DFT results

## tetragonal Ag3 Ga1 La4 (space group P4/mmm)
r²SCAN results
remark: the magnetic order is undecided
magnetic moment: 0.29 μB per formula unit

## orthorhombic B2 Mn2 Pt1 (space group Cmmm)
r²SCAN results
net magnetic moment: 0.00 μB per formula unit